1. cubic InP (space group F-43m), Se$_{P}$–V$_{In}$ center: r²SCAN (remark: Se_P–v_In(+1) can rearrange into a lower defect; Se_P–v_In can rearrange into a lower defect) transition level above valence band (+1/0) -0.13 eV
2. WO$_2$Cl$_2$ (space group Pmc2$_1$), N$_{O}$, on the 2a site, fractional coordinates 0, 0.49, 0.48: r2SCAN+rVV10 with HSE06 band edges transition level above valence band (0/-1) 1.54 eV, transition level below conduction band (0/-1) 1.65 eV
3. CaAg$_2$O$_4$ (space group I4$_1$/a), Ag$_{Ca}$: r2SCAN with HSE06 band edges transition level above valence band (0/-1) 1.99 eV, transition level below conduction band (0/-1) 0.49 eV
4. Ca$_6$HfO$_8$ (space group Fm-3m), Ca$_{Hf}$: r2SCAN with HSE06 band edges (remark: further charges may be stable) transition level above valence band (-1/-2) 1.97 eV, transition level below conduction band (-1/-2) 3.88 eV
5. BiSb$_3$Se$_6$ (space group P2$_1$/m), Se$_{Bi}$: HSE06 (remark: further charges may be stable) transition level above valence band (+1/-1) 0.04 eV, transition level below conduction band (+1/-1) 0.78 eV
6. β-TaON, N$_{i}$: r2SCAN with HSE06 band edges (remark: further charges may be stable) transition level above valence band (+3/+1) 0.73 eV, transition level below conduction band (+3/+1) 2.39 eV, transition level above valence band (+1/-1) 1.80 eV, transition level below conduction band (+1/-1) 1.32 eV, transition level above valence band (-1/-3) 2.84 eV
7. alpha-La$_2$S$_3$, N$_{S}$, crystallographic site 4c, frac. coords. [0.15, 0.25, 0.78]: HSE06 transition level above valence band (+2/+1) 0.23 eV, transition level below conduction band (+2/+1) 1.50 eV, transition level above valence band (+1/-1) 1.04 eV, transition level below conduction band (+1/-1) 0.69 eV
8. alpha-Al$_2$O$_3$ (space group R-3c), C$_{Al}$–V$_{Al}$ center: HSE06 transition level above valence band (0/-1) 1.42 eV, transition level below conduction band (0/-1) 6.69 eV, transition level above valence band (-1/-2) 1.71 eV, transition level below conduction band (-1/-2) 6.39 eV
9. hexagonal Li$_3$P, O$_{P}$: HSE06 transition level above valence band (+1/0) 1.27 eV, transition level below conduction band (+1/0) 0.04 eV
10. TlTaS3 (space group Pnma), interstitial H: DD-RSH-CAM transition level above valence band (+1/0) 1.16 eV, transition level below conduction band (+1/0) 0.00 eV
11. AgGeSbO$_5$ (space group C2/c), Sb$_{Ge}$: r2SCAN with HSE06 band edges (remark: further charges may be stable) transition level above valence band (+1/-1) 1.95 eV
12. La$_2$MgZnTe$_5$ (space group Cmc2$_1$), V$_{La}$, on the 4a site, fractional coordinates 0, 0.11, 0: r2SCAN+rVV10 with HSE06 band edges (remark: further charges may be stable) transition level above valence band (+1/-1) 0.04 eV, transition level below conduction band (+1/-1) 1.34 eV, transition level above valence band (-1/-2) 0.47 eV, transition level below conduction band (-1/-2) 0.90 eV, transition level above valence band (-2/-3) 0.59 eV, transition level below conduction band (-2/-3) 0.78 eV
13. Ga$_2$O$_3$ glass, Ge$_{Ga}$, mean across sites: r²SCAN (remark: the same calculation in HSE06 failed its lab check; a learned potential made the glass) transition level above valence band (+1/0) 3.06 eV, transition level above valence band (0/-1) 2.35 eV, transition level above valence band (+1/-1) 2.70 eV
14. K$_2$GeAs$_2$ (space group Ibam), O$_{As}$: r2SCAN+rVV10 with HSE06 band edges (remark: further charges may be stable) transition level above valence band (+1/-1) 0.95 eV, transition level below conduction band (+1/-1) 0.63 eV
15. AgGaSiSe$_4$ (space group I-4), Sn$_{Ga}$: r2SCAN+rVV10 with HSE06 band edges transition level above valence band (+1/0) 1.38 eV, transition level below conduction band (+1/0) 1.26 eV, transition level above valence band (0/-1) 1.51 eV, transition level below conduction band (0/-1) 1.13 eV
16. pyrope (Mg$_3$Al$_2$Si$_3$O$_{12}$), Ti$_{Al}$: r2SCAN with HSE06 band edges transition level above valence band (+1/0) 4.46 eV, transition level below conduction band (+1/0) 2.60 eV, transition level above valence band (0/-1) 6.35 eV, transition level below conduction band (0/-1) 0.71 eV
17. HgCdTe2 (space group P3m1), F on Te's site, site 1a at 0 0 0.37: r2SCAN+rVV10 with HSE06 band edges (remark: further charges may be stable) transition level above valence band (+1/-1) 0.58 eV, transition level below conduction band (+1/-1) 0.04 eV
18. HfO$_2$ glass, Ga$_{Hf}$, mean across sites: r²SCAN (remark: the same calculation in HSE06 failed its lab check; a learned potential made the glass) transition level above valence band (0/-1) 0.39 eV, transition level above valence band (-1/-2) 4.32 eV, transition level above valence band (-2/-3) 3.11 eV, transition level above valence band (-1/-3) 3.71 eV
19. wurtzite GaN, F$_{N}$–P$_{N}$ center: HSE06 transition level above valence band (+2/0) 2.27 eV, transition level below conduction band (+2/0) 0.93 eV
20. NaBa3TaO6 (space group R-3c), Ba on Na's site: HSE06 transition level above valence band (+1/0) 4.39 eV, transition level below conduction band (+1/0) 0.53 eV, transition level above valence band (0/-1) 4.82 eV
21. monoclinic ZrO$_2$ (space group P2$_1$/c), Ta$_{i}$: r2SCAN with HSE06 band edges (remark: further charges may be stable) transition level above valence band (+5/+4) 2.25 eV, transition level below conduction band (+5/+4) 2.96 eV, transition level above valence band (+4/+3) 3.02 eV, transition level below conduction band (+4/+3) 2.19 eV, transition level above valence band (+3/+2) 3.28 eV, transition level below conduction band (+3/+2) 1.93 eV
22. MgSn$_2$O$_5$ (space group Cmcm), V$_{O}$, Wyckoff position 8f (0, 0.05, 0.12): HSE06 (remark: further charges may be stable) transition level above valence band (+2/+1) 2.56 eV, transition level below conduction band (+2/+1) 1.04 eV, transition level above valence band (+1/0) 2.65 eV, transition level below conduction band (+1/0) 0.95 eV
23. ordered W$_{0.5}$Mo$_{0.5}$S$_2$ (space group P-6m2), Er$_{W}$: r2SCAN+rVV10 with HSE06 band edges (remark: further charges may be stable; 4f levels left out) transition level above valence band (0/-1) 0.09 eV, transition level below conduction band (0/-1) 1.28 eV
24. cubic In$_2$O$_3$, C$_{O}$–C$_{O}$ center: r²SCAN (remark: C_O–C_O(+6) may not be converged; a level of C_O–C_O may be missing) transition level above valence band (+6/+4) -0.41 eV
25. As$_2$SeS$_2$ (space group P2$_1$/c), Ge$_{As}$, 4e (0.29, 0.67, 0.98): HSE06 transition level above valence band (+1/0) 0.43 eV, transition level below conduction band (+1/0) 1.36 eV, transition level above valence band (0/-1) 0.73 eV, transition level below conduction band (0/-1) 1.07 eV
26. triclinic RuP$_4$, H$_{i}$: r2SCAN with HSE06 band edges transition level above valence band (+1/-1) 1.25 eV, transition level below conduction band (+1/-1) 0.67 eV
27. CsNa$_8$B$_{21}$O$_{36}$ (space group I-4), F$_{O}$, at (x, y, z) = (0.1, 0.79, 0.96), Wyckoff 8g: HSE06 transition level above valence band (+1/-1) 4.94 eV, transition level below conduction band (+1/-1) 1.61 eV
28. WSeS (space group P-3m1), S$_{W}$: HSE06 transition level above valence band (0/-1) 0.86 eV, transition level below conduction band (0/-1) 0.53 eV
29. MgO (space group Fm-3m), Mg vacancy: HSE06 transition level above valence band (+2/-1) 0.52 eV, transition level below conduction band (+2/-1) 6.03 eV, transition level above valence band (-1/-2) 1.09 eV, transition level below conduction band (-1/-2) 5.45 eV
30. Na3As-type Rb$_3$Sb, Rb$_{i}$: HSE06 transition level above valence band (+1/0) 0.63 eV, transition level below conduction band (+1/0) 0.02 eV
31. Al$_3$O$_3$N (space group R-3m), Al$_{N}$: r2SCAN with HSE06 band edges transition level above valence band (+4/+2) 3.38 eV, transition level below conduction band (+4/+2) 2.47 eV, transition level above valence band (+2/+1) 4.16 eV, transition level below conduction band (+2/+1) 1.69 eV, transition level above valence band (+1/0) 4.59 eV, transition level below conduction band (+1/0) 1.26 eV
32. LiScO$_2$ (space group I4$_1$/amd), O$_{i}$: r2SCAN with HSE06 band edges transition level above valence band (+2/+1) 0.43 eV, transition level below conduction band (+2/+1) 5.32 eV, transition level above valence band (+1/0) 0.89 eV, transition level below conduction band (+1/0) 4.86 eV, transition level above valence band (0/-2) 3.28 eV, transition level below conduction band (0/-2) 2.47 eV